compound  symmetry  functional  result  experimental value
L12 Pd3Sn  Pm-3m  r2SCAN  gravimetric heat capacity (T = 300 K) 0.230 J/g·K; Cel 0.4 J/(mol K)  -
Gd2S3-type Sc₂O₃  -  r2SCAN  vibrational entropy at 50 K 2.5 J/(mol K); vibrational entropy at 100 K 14.5 J/(mol K); vibrational entropy at 200 K 50.0 J/(mol K); vibrational entropy at 298 K 83.5 J/(mol K); vibrational entropy at 600 K 158.5 J/(mol K); vibrational entropy at 1000 K 219.5 J/(mol K)  Sc2O3 (phase not stated): standard entropy = 18.4 cal/(mol K) (298.15 K, includes estimated entropy below lowest measured temperature, cryogenic calorimetry)
Na2PdO2  R-3m  PBEsol+DMFT  electronic specific heat coefficient Cel/T 11.685 mJ/(mol K²)  -
RhCo₂Zr₅  I4/mcm  r2SCAN  convex hull distance ΔE_hull 73 meV per atom; E_coh 5.73 eV per atom; density of states at the Fermi level 1.00 per eV per atom; Sommerfeld constant without mass enhancement 18.80 mJ/(mol K²); crystallographic density Dx 7.65 g/cc  -